First-principles data

- tetragonal YCo2As2 [P4/nmm]: r2SCAN+SOC Y orbital moment for magnetization along the c axis -0.002 Bohr magnetons
- orthorhombic ZrSn2Se4 [Pbam]: r2SCAN+rVV10 formation energy from the elements -0.9 eV per atom
- rhombohedral ordered Na0.5Li2.5Sn2 [R3m], n-type carriers: HSE06+SOC maximum PF/τ at 300 K 1.5 ×10¹⁰ W/(m K² s)
- (NH4)2NaAlF6 [Fm-3m], holes: r2SCAN+SOC (remark: The holes are so heavy that they may hop rather than move in bands, which the calculation assumes) maximum PF/τ at 300 K 19 ×10¹⁰ W/(m K² s), maximum PF/τ at 600 K 17 ×10¹⁰ W/(m K² s), maximum PF/τ at 900 K 15 ×10¹⁰ W/(m K² s)
- cubic pyrochlore Y2Ge2O7: r2SCAN bulk modulus 216 GPa
- Ni2Rh7 [P-31m]: r2SCAN+SOC Ni orbital moment for magnetization along the c axis 0.060 Bohr magnetons, m_orb(Ni) for M ∥ [1 −1 0] 0.053 Bohr magnetons
- orthorhombic La(CN2)F [Cmcm], temperature: 300, mass of: F, mass: 1.0: Boltzmann equation in r2SCAN, with F's mass set to 1 κ_l,avg (300 K, BTE, r2SCAN, mass of one element modified) 6.05 W/m-K, lattice thermal conductivity along the most conductive direction at 300 K (BTE, r2SCAN, atomic mass of one element changed) 6.59 W/m-K, lattice thermal conductivity along the least conductive direction at 300 K (BTE, r2SCAN, one element's atomic mass modified) 5.57 W/m-K, κ_lat anisotropy ratio (max/min) at 300 K from the r2SCAN phonon BTE with mass substitution on a single element 1.18, r2SCAN BTE isotope-pure κ_ph at T = 300 K, averaged over directions, with one element assigned a different mass 6.05 W/m-K, mean relative phonon linewidth at 300 K (BTE, r2SCAN, one element's mass changed) 2.06 %
- V4O5(PO4)2 [P1]: r2SCAN+U average volume per atom 11 Å3/atom
- orthorhombic PNF2 [Cmc2_1]: r2SCAN+rVV10 shifted to the HSE06 gap refractive index along the a axis at 589 nm 1.47, n (E ∥ b, λ = 589 nm) 1.53, refractive index along the c axis at 589 nm 1.63; vs lab value: PNF2 (P21/c): refractive index = 1.37 (at 589 nm, least principal value), refractive index = 1.43 (at 589 nm, middle principal value)
- orthorhombic CoPd [Cmcm]: phonons alone in PBEsol, with the spins held in order, at 300 K electronic mean free path ℓ (300 K, phonon scattering only) 51.5 nm, phonon contribution to the electrical resistivity at 300 K 3.62 μΩ-cm
- rhombohedral Sb2S2Se [R-3m], at a pressure of 1.5 GPa: r2SCAN+D3(BJ) lowest Γ-point phonon frequency excluding acoustic modes (imaginary reported as negative) 57.35 cm⁻¹
- hexagonal ZrS2 [P6_3mc], substitutional vanadium impurity at the zirconium site, in the growth environment that most promotes this defect: r2SCAN+rVV10 with HSE06 band edges defect formation energy at mid-gap 0.94 eV
- WMoO4 [Cmmm]: r2SCAN+U formation energy from the elements -2.1 eV per atom
- trigonal CdFe2I6Cl2 [P-3]: r2SCAN+U+rVV10 separation of the two highest valence bands in the VBM spin channel 0.00 eV
- tetragonal NbNi4As2 [P4_2/mnm]: r2SCAN optical reflectivity R at 450 nm 47 %, optical reflectivity R at 550 nm 50 %, optical reflectivity R at 633 nm 51 %, optical reflectivity R at 650 nm 52 %
- tetragonal La2Rh3CuAs4 [P-4m2]: r2SCAN mass per unit volume 8.46 g/cm3
- orthorhombic NaGe3P3 [Pmc2_1]: r2SCAN shifted to the HSE06 gap calculated energy difference ΔE (absorption onset minus band gap) 0.41 eV, photon energy at which the direct absorption coefficient reaches 10 μm⁻¹ 2.87 eV, α_dir(589 nm) 0.25 per μm, ideal solar cell efficiency for a 0.5 μm thick absorber with direct absorption only 14.5 %
- monoclinic ordered Mg0.5Cd0.5Te [Cm], antisite cadmium on the tellurium sublattice (CdTe): DD-RSH-CAM (remark: further charges may be stable) ε(+2/0) − E_v 1.66 eV, E_c − ε(+2/0) 1.27 eV, ε(0/-1) − E_v 2.50 eV, E_c − ε(0/-1) 0.43 eV
- monoclinic ScPd8In2 [C2/m]: r2SCAN unscreened Drude plasma frequency ħω_p 3.99 eV, smallest principal Drude plasma energy ħω_p 3.73 eV, −ε_1/ε_2 at 633 nm 0.22, solar absorptance α_s (opaque) 38 %, visible transmittance T_vis at a film thickness of 10 nm 25 %, hyperbolic window width 0.00 eV
- monoclinic Ba2NpNbO6 [C2/m]: r2SCAN magnetization M 0.4 μB/atom
- face-centered cubic Pd, under biaxial strain of +1.6% in the (110) plane, other dimensions fixed: EAM (force field) strain energy 9.510 meV per atom, average in-plane stress (σ_xx + σ_yy)/2 (tensile > 0) 6.200 GPa
- cubic BaCeAs2 [Fd-3m], temperature: 300: r2SCAN+rVV10 lattice thermal conductivity along the most conductive direction at 300 K (BTE, r2SCAN) 6.91 W/m-K, lattice contribution to the thermal conductivity at 300 K (directional average, single isotope per element, r2SCAN + BTE) 6.95 W/m-K, four-phonon contribution to the total scattering rate of heat-carrying phonons at 300 K (BTE, r2SCAN) 8.0 %, phonon mean free path at 50% cumulative lattice thermal conductivity at 300 K (BTE, r2SCAN) 39.1 nm, a-axis lattice thermal conductivity at 300 K (r2SCAN, phonon BTE) 6.91 W/m-K, b-axis lattice thermal conductivity at 300 K from the Boltzmann transport equation with r2SCAN 6.91 W/m-K
- amorphous Sb50Te50: r2SCAN+rVV10 (remark: a learned potential made the glass; its conductivities tend to be high) Cahill-Pohl minimum thermal conductivity at 300 K 0.23 W/m-K, high-temperature minimum thermal conductivity (Cahill model) 0.23 W/m-K, speed of sound (longitudinal) 2.20 km s⁻¹, shear wave velocity 1.15 km s⁻¹
- Cd2Mg2SSe3 [Amm2]: r2SCAN+D3(BJ) (remark: doubtful: it includes the strain energy of another functional's geometry) formation energy from the elements -1.1 eV per atom
- Li2BeSnSe4 [I-4], at 1.5 GPa: rev-vdW-DF2 hole effective mass (harmonic mean over directions) 0.523 mₑ
- amorphous 44.9La2O3-55.1SiO2 (mol%): r2SCAN+rVV10 (remark: a learned potential made the glass) mass density ρ_m 5.142 g/cm3, Young's modulus 77.047 GPa, mean number of nearest neighbours around a cation 5.932, average bond distance 2.289 Å, ΔE_form -3.522 eV per atom
- monoclinic LaGeS3 [P2_1/c], n-type carriers: r2SCAN+SOC maximum PF/τ at 300 K 7.2 ×10¹⁰ W/(m K² s), maximum PF/τ at 600 K 12 ×10¹⁰ W/(m K² s), maximum PF/τ at 900 K 12 ×10¹⁰ W/(m K² s)
- tetragonal FeZrTaO6 [P4_2nm]: r2SCAN+U in-plane (ab) electron effective mass 17 mₑ, m_e*[001] 7.3 mₑ
- β-Gd2B4O9: r2SCAN+U, at the ground state's structure Ce(III) 5d level depth below E_C (est.) 0.58 eV
- monoclinic Ag2CdSiS4 [Pc], (1 0 -1) facet: r2SCAN+rVV10 surface energy per unit area 0.6 J m⁻²
- monoclinic C2H9N4O4P [Cc]: HSE06 calculated direct band gap 6.50 eV, calculated band-gap energy (incl. SOC) 6.50 eV
- hexagonal BaAuZn [P-6m2]: r2SCAN (remark: metallic, and in good metals electrons carry most of the heat) B/G 4.01, speed of longitudinal sound waves 2.71 km s⁻¹, transverse sound velocity 1.17 km s⁻¹, average sound velocity 1.32 km s⁻¹, Debye temperature T_D 130 K, theoretical minimum κ_L 0.31 W/m-K